Simulation summary

1. LiCl·H₂O [Cmcm, #63], substitutional N on the O site: HSE06 (3+/+) defect level above the top of the valence band 0.35 eV, (3+/+) defect level below the bottom of the conduction band 6.59 eV, (+/0) defect level above the top of the valence band 2.46 eV, (+/0) defect level below the bottom of the conduction band 4.48 eV, (0/-) defect level above the top of the valence band 3.23 eV, (0/-) defect level below the bottom of the conduction band 3.71 eV
2. boron subarsenide [R-3m, #166], substitutional Si on the As site: r²SCAN with HSE06 band edges (0/-) defect level above the top of the valence band 0.38 eV, (0/-) defect level below the bottom of the conduction band 3.03 eV